DFT results

| compound | symmetry | theory | zero-point renormalization of the band gap [meV] | Eg(300 K) − Eg(static) [meV] | bandgap temperature coefficient dE_g/dT at room temperature [meV/K] |
|---|---|---|---|---|---|
| ZrK2S3 | Cmc21, #36 | PBEsol's harmonic phonons, and in part a learned potential's expansion of a structure that it relaxed and DFT didn't | -185 | -304 | -0.624 |